Computed values

- SrCuSb (space group I4_1md): HSE calculated VBM–CBM gap 0.3 eV
- SrPt2ZnGe, (100) film, about 9 Å thick (on the ordered crystal's own axes): HSE calculated VBM–CBM gap 0.0 eV
- InAl2P3 (space group Pmn21), on the lattice of InAl2As3: PBEsol0 calculated VBM–CBM gap 2.6 eV
- Ag2CrF5 (space group Immm): HSE calculated VBM–CBM gap 3.4 eV
- C11H11N3O (space group P-1): HSE calculated VBM–CBM gap 4.6 eV
- Ba3Mn4Zn4As4Te5 (space group P-4m2): HSE calculated VBM–CBM gap 1.2 eV
- BaAgScTe3 (space group Cmcm): HSE calculated VBM–CBM gap 1.1 eV
- RbBrF6 (space group R-3m), lattice parameters set to KBrF6 values: DD-RSH-CAM calculated VBM–CBM gap 7.9 eV
- Zr4Al2S (space group C2/m): r²SCAN calculated VBM–CBM gap 0.0 eV
- Rb2Pd3ZrS6 (space group Fmmm): r²SCAN calculated VBM–CBM gap 1.4 eV
- ScB3O6 (space group C2): HSE calculated VBM–CBM gap 6.2 eV
- Ag5SbS4 (space group Cc): HSEsol calculated VBM–CBM gap 1.5 eV; vs observed: Ag5SbS4 (stephanite, Cmc21): band gap 1.6 eV
- LiCe2TiO6 (space group P2_1/c): HSE calculated VBM–CBM gap 0.3 eV
- In3Ga2As2Sb3 (space group I-4m2): GGA-PBEsol calculated VBM–CBM gap 0.0 eV
- Hf3Cu (space group P4/mmm), (110)-oriented surface, 4.4 Å slab: r²SCAN calculated VBM–CBM gap 0.0 eV
- Ce3Pd4Si4 (space group Immm): r²SCAN calculated VBM–CBM gap 0.0 eV
- PtN2Se2 (space group C2/m): HSE calculated VBM–CBM gap 2.0 eV
- In3As2Sb (space group Pmn2_1): GGA-PBEsol calculated VBM–CBM gap 0.0 eV
- CaHg2 (space group P6/mmm): r²SCAN calculated VBM–CBM gap 0.0 eV
- Rb4KCd3F12 (space group Im-3m): HSE calculated VBM–CBM gap 0.0 eV
- Cd3ZnSe4 (space group Amm2): r²SCAN calculated VBM–CBM gap 1.1 eV
- Cd2SnO4 (space group P4122): HSE calculated VBM–CBM gap 2.1 eV
- ZrVSb (space group I4/mmm): r2SCAN+D3(BJ)-ATM calculated VBM–CBM gap 0.0 eV
- NbTeO5 (space group P1): HSE calculated VBM–CBM gap 3.4 eV